* SrCa₂YS₄ (space group P2/m, #10): r²SCAN E_above_hull 40 meV/atom, cohesive energy per atom 5.11 eV per atom, N(EF) 0.23 per eV per atom, γ_bare 4.40 mJ/(mol K²), theoretical density 3.41 g/cm3